Computed values

Within r2SCAN+rVV10, InRbSe2 [P4_12_12, No. 92] is found to have a volume of the conventional unit cell (Z = 4) of 535.2 Å³.
Within SCAN+rVV10, PtS3SeZr [Pm, No. 6] is found to have a cell volume (Z = 1) of 129.2 Å³ and a volume per atom of 21.53 Å³.
Within DFT (r2SCAN), Nb3CuAu2Zn6 [Cmmm] is found to have a unit cell volume of 366.7 Å³, a number of atoms in the cell of 24 and a volume per atom of 15.28 Å³.
Fe2Ge2Sr [I4/mmm, No. 139] was studied in DFT (PBE), where its unit cell volume equals 185.8 Å³ and its number of formula units Z equals 2.
Within DFT (r2SCAN), CZr3 [P-3m1, No. 164] is found to have a unit cell volume (Z = 1) of 76.12 Å³ and a volume per atom of 19.03 Å³.
Within DFT (r2SCAN), Nb3Te4 [P63/m] is found to have a unit cell volume of 370.6 Å³ and a number of atoms in the cell of 14.
Am2F8Tl [C2/m, No. 12] was studied in DFT (r2SCAN), where its unit cell volume (22 atoms) equals 344.3 Å³.
Within DFT (r2SCAN), Al2Li2O16TeW3 [Cmm2, No. 35] is found to have a conventional cell volume (48 atoms) of 493.4 Å³ and a volume per atom of 10.28 Å³.
Within PET-OMat-S (machine-learned potential), Al3As2P [P3m1, No. 156] is found to have a cell volume V of 135.7 Å³ and a number of formula units Z of 1.
PNbO4 [Cmmm] was studied in PET-OMat-S (machine-learned potential), where its unit cell volume (12 atoms) equals 118.9 Å³.
Within DFT (r2SCAN), Ir2MgTi [P4/mmm, No. 123] is found to have a unit cell volume (Z = 1) of 59.08 Å³.
Within DFT (PBEsol), CHfN2Nb2 [Immm, No. 71] is found to have a cell volume V of 132.1 Å³ and a number of atoms in the cell of 12.
Within DFT (PBE), alpha-Sn [Fd-3m, No. 227] is found to have a volume of the conventional unit cell of 295.4 Å³ and a number of atoms in the cell of 8.
CsCl-type RuSc was studied in DFT (PBEsol), where its unit cell volume equals 31.84 Å³, its number of atoms in the cell equals 2 and its volume per atom equals 15.92 Å³.
W9Nb2 [C2/m] was studied in DFT (PBEsol), where its conventional cell volume (22 atoms) equals 351.5 Å³.
Within DFT (r2SCAN), Co6NiSi2Ti2 [P3m1, No. 156] is found to have a volume of the unit cell (11 atoms) of 126.7 Å³.
Ge3O11Pb5 [P3, No. 143] was studied in DFT (r2SCAN), where its conventional cell volume (57 atoms) equals 986.1 Å³ and its volume per atom equals 17.30 Å³.
F2KNa [R-3m, No. 166] was studied in DFT (PBE), where its unit-cell volume (hexagonal axes) equals 194.9 Å³ and its number of formula units Z equals 3.
Within r2SCAN+rVV10, Am(SO4)2·4H2O [Fddd, No. 70] is found to have a volume of the conventional unit cell of 1768 Å³ and a number of atoms in the cell of 184.
Within PET-OMat-S (machine-learned potential), AlBiO3 [P6_3/mmc, No. 194] is found to have a unit cell volume (10 atoms) of 131.5 Å³.
Within r2SCAN+U, Fe2O7P2 [P-1, No. 2] is found to have a conventional cell volume of 123.2 Å³ and a number of formula units Z of 1.
Fe2O4Sr [P-31m, No. 162] was studied in DFT (r2SCAN), where its unit cell volume equals 202.2 Å³ and its number of formula units Z equals 2.
C2V2W [R-3m, No. 166] was studied in DFT (LDA), where its unit cell volume (hexagonal axes) equals 156.0 Å³, its number of formula units Z equals 3 and its volume per atom equals 10.40 Å³.
Li2Y2FeS5 [C2/m] was studied in DFT (r2SCAN), where its conventional cell volume (40 atoms) equals 770.8 Å³.
Within DFT (r2SCAN), CsF6MnNi [Imma, No. 74] is found to have a volume of the unit cell (Z = 4) of 551.2 Å³.
Within DFT (r2SCAN), MgO5Si2 [Cmme, No. 67] is found to have a cell volume V (Z = 4) of 468.5 Å³.
Ag2Co3Mo2 [R3m, No. 160] was studied in DFT (r2SCAN), where its volume of the conventional unit cell (hexagonal axes) equals 299.5 Å³ and its number of atoms in the cell equals 21.
Within TPSSh, Bi2CdHfO6 [R3, No. 146] is found to have a unit cell volume (hexagonal axes, 30 atoms) of 439.6 Å³ and a volume per atom of 14.65 Å³.
YTi2Al4 [I4/mmm] was studied in DFT (PBEsol), where its volume of the unit cell equals 251.7 Å³ and its number of atoms in the cell equals 14.
Within DFT (PBEsol), Cs2MnF5 [P4/mmm] is found to have a volume of the conventional unit cell of 169.2 Å³ and a number of formula units Z of 1.
ZrTa2 [Fd-3m] was studied in DFT (PBEsol), where its unit cell volume (24 atoms) equals 471.5 Å³.
Within DFT (r2SCAN), Ba3PtZrS6 [C2/c] is found to have a conventional cell volume of 1161 Å³ and a number of atoms in the cell of 44.